First-principles data

## Li2Ag4PbBr8 in C2/m
r2SCAN+rVV10 results
bulk modulus B0: 34 GPa

## Sr4CaO5 in I4/m
DFT (r2SCAN) results
bulk modulus B0: 97 GPa